DFT results

compound; symmetry; theory; remark; result
MgRhGe; P4/nmm; r2SCAN; -; "unit cell volume 101.6 Å³; number of atoms in the cell 6"
LaYTa2O8; P2; MACE-MPA-0 (machine-learned potential); -; "unit cell volume 161.3 Å³; number of atoms in the cell 12; volume per atom 13.44 Å³"
Mg3SSeTe; Imm2; PBE; -; "cell volume V 340.3 Å³; number of atoms in the cell 12; volume per atom 28.36 Å³"
IrCuZn4Si2; P-6m2; LDA; -; "volume of the unit cell (8 atoms) 110.1 Å³; volume per atom 13.76 Å³"
wurtzite SiGe; -; AM05; -; "unit cell volume 86.83 Å³; number of formula units Z 2"
MgGa2SnAs4; I-42m; PBE0; -; "unit cell volume (16 atoms) 402.4 Å³; volume per atom 25.15 Å³"
V2IrB2; Pnnm; PBEsol; -; cell volume V (20 atoms) 199.8 Å³
Ni3Co4Ge2; P-3m1; PBEsol; -; "unit cell volume 98.07 Å³; number of formula units Z 1"
Au2SnS2Se; Cmc2_1; PBEsol; -; unit cell volume (24 atoms) 619.7 Å³
NaU(SO4)2·H2O; P3221; r2SCAN+U; -; cell volume V (Z = 3) 557.6 Å³
YAlO3; Pnma; r2SCAN+rVV10; -; volume of the unit cell (Z = 4) 202.2 Å³
GaF3; R-3c; r2SCAN; -; "cell volume (hexagonal axes) 276.7 Å³; number of atoms in the cell 24"
ScTe; P63/mmc; mBEEF; -; "cell volume V 203.9 Å³; number of formula units Z 4"
Cd3HgSe4; Cm; r2SCAN; -; unit cell volume (16 atoms) 464.3 Å³
Ga3Bi3Al2O12; R3; PBE; -; "unit cell volume (hexagonal axes) 813.0 Å³; number of formula units Z 3"
Sc2AlN3; P-3m1; LAK; -; volume of the conventional unit cell (6 atoms) 63.33 Å³
ZnWO4; I4_1/a; PBEsol; doubtful: it relaxed to a cell whose proportions differ from the given one's by over 8%; conventional cell volume (Z = 4) 262.2 Å³
RhIr7; Fm-3m; BEEF-vdW; -; "conventional cell volume (32 atoms) 466.6 Å³; volume per atom 14.58 Å³"
Mo3Ni; Pm-3n; HSE06; -; unit-cell volume (8 atoms) 112.9 Å³
Mn4Al3Ga9; P2/m; PBEsol; -; "volume of the conventional unit cell 253.7 Å³; number of formula units Z 1; volume per atom 15.86 Å³"
GeSiO4; P63; PBEsol; -; "volume of the unit cell 198.7 Å³; number of atoms in the cell 12"
Rb8Pt2As3P; Cm; PBEsol; -; "volume of the unit cell 1072 Å³; number of atoms in the cell 28"
BaSrZr2O6; Cmmm; PBEsol; -; "conventional cell volume 284.3 Å³; number of formula units Z 2"
RbCuC2; P42/mmc; BEEF-vdW; -; cell volume (8 atoms) 213.1 Å³